Computed values

Co1 Fe1 Ni5 Pt1 (No. 123)
functional: DFT (r2SCAN)
remark: another spin order may be lower
magnetic moment: 9.14 μB/formula unit

Cs2SnSe3 (C2/m)
functional: r2SCAN+rVV10
magnetic moment: 0.00 μB per formula unit